crystal; space group; case; functional; remark; result
FeSi4P4; P1; -; DFT-r2SCAN; -; "Frohlich mass (hole) 2.3 m_e; Frohlich mass (electron) 0.64 m_e"
amorphous Mo46Ni27W27; -; -; DFT-r2SCAN; a learned potential made the glass; density 12.5 g/cm³
C4H12N4O6; C2/c; -; r²SCAN+rVV10; -; "electrons per atom (filled shells, C 2p) 2.9; band centre from the valence band top (filled shells, C 2p) -5.14 eV; electrons per atom (filled shells, H 1s) 0.6; band centre from the valence band top (filled shells, H 1s) -5.77 eV; electrons per atom (filled shells, O 2p) 4.5; band centre from the valence band top (filled shells, O 2p) -2.87 eV"
tetragonal Ga2Sc5Si; I4/mcm, tetragonal; -; DFT-r2SCAN; -; "resistivity times mean free path along worst axis 32.2 ×10⁻¹⁶ Ω m²; spin polarisation of current 16 %"
SnGe; P63mc; (10-10) surface, ending in SnGe over SnGe; DFT-r2SCAN; -; "outer atoms move out from slab middle (Sn) -0.55 Å; outer atoms move out from slab middle (Ge) 0.32 Å"
monoclinic Zn2Ba3P4; C2/m, monoclinic; -; r²SCAN+rVV10; -; "mean phonon frequency 159 cm-1; Debye temperature of the mean phonon frequency 305 K; widest phonon gap 117 cm-1; zero point energy 29.5 meV/atom; isochoric specific heat at 298 K 0.317 J/(g K)"
orthorhombic Al4Ni2ScLa; Amm2, orthorhombic; -; DFT-r2SCAN; -; "electrons per atom (filled shells, La 5d) 2.5; band centre from the Fermi level (filled shells, La 5d) -2.38 eV; electrons per atom (filled shells, La 4f) 0.2; band centre from the Fermi level (filled shells, La 4f) -1.73 eV; electrons per atom (filled shells, Sc 3d) 1.7; band centre from the Fermi level (filled shells, Sc 3d) -1.69 eV"
monoclinic ScSe2; C2/m, monoclinic; for T = 600 K; DFT-r2SCAN; -; "median speed (heat carriers along the worst direction) 1.6 km/s; median lifetime (heat carriers along the worst direction) 16 ps"
monoclinic Au2TeS; Cm, monoclinic; -; r²SCAN+SOC; The undoped crystal's own electrons and holes change the coefficient by 10 μV/K or more up to 10²⁰ per cm³ at 300 K, up to 10²¹ at 600 K and up to 10²¹ at 900 K, and the second set's often at heavier doping and lower temperature too. Those values, of which some even have their sign reversed, hang on the overlap, and on giving electrons and holes the same relaxation time. r2SCAN can close a real gap. HSE06 gives these bands no gap; "undoped conductivity over relaxation time (third, 300 K) 7.7 ×10¹⁸ per Ω m s; undoped conductivity over relaxation time (third, 600 K) 9.1 ×10¹⁸ per Ω m s; undoped conductivity over relaxation time (third, 900 K) 11 ×10¹⁸ per Ω m s"
Zr2N2Se; P63/mmc; As on Se's site, in the growth that favours it most; r²SCAN with HSE06 band edges; -; "formation energy with Fermi level at valence band top (charge +1) 0.64 eV; formation energy with Fermi level at valence band top (charge 0) 0.66 eV; formation energy with Fermi level at valence band top (charge -1) 1.09 eV"
ZnSe(110) (F-43m)/ScVO4(101) (I41/amd); -; -; r²SCAN+rVV10; -; "work of separation 0.413 J/m²; shortest distance across 2.06 Å; interface dipole 1.25 eV"
monoclinic PbLaS2Cl; P21/m, monoclinic; -; DFT-r2SCAN; -; formation energy -1.81 eV/atom